| formula | space group | case | theory | result |
|---|---|---|---|---|
| YOF | P21/c | Zr on Y's site | r²SCAN with HSE06 band edges | E_ZPL (hole capture, initial charge 0) 5.37 eV; d_FC (hole capture, initial charge state 0) 1.17 eV; average phonon energy for hole capture in charge state 0 63 meV; lower bound on the Huang–Rhys factor S for hole capture in charge state 0 18.6; classical barrier height E_b for nonradiative h⁺ capture at q = 0 3.77 eV; emission peak energy for radiative hole capture in charge state 0 4.20 eV |
| Ba3Sn2O7 | #139 | substitutional nitrogen impurity at the oxygen site, at (x, y, z) = (0, 0.5, 0.1), Wyckoff 8g | r²SCAN with HSE06 band edges | E_ZPL (hole capture, initial charge -1) 2.33 eV; d_FC (hole capture, initial charge state -1) 0.87 eV; average phonon energy for hole capture in charge state -1 47 meV; lower bound on the Huang–Rhys factor S for hole capture in charge state -1 18.8; classical barrier height E_b for nonradiative h⁺ capture at q = -1 0.60 eV; emission peak energy for radiative hole capture in charge state -1 1.45 eV |
| RbDyS2 | #166 | substitutional phosphorus impurity at the sulfur site | r²SCAN+rVV10 with HSE06 band edges | ZPL (e⁻ capture at q = 0) 1.89 eV; Franck–Condon shift for electron capture at charge 0 0.52 eV; average vibrational quantum for electron capture by a centre of charge 0 24 meV; Huang–Rhys factor (lower bound) for electron capture in the 0 charge state 21.9; classical barrier height E_b for radiationless electron capture at defect charge 0 0.90 eV; photoluminescence peak energy for radiative recombination of a conduction-band electron with the defect in charge state 0 1.37 eV |
| cristobalite-type BPO4 | I-4 | interstitial B | r²SCAN with HSE06 band edges | ZPL (e⁻ capture at q = +3) 5.53 eV; Franck–Condon shift for electron capture at charge +3 3.10 eV; photoluminescence peak energy for radiative recombination of a conduction-band electron with the defect in charge state +3 2.43 eV; free-to-bound emission linewidth at 300 K (electron capture in charge state +3) 0.99 eV |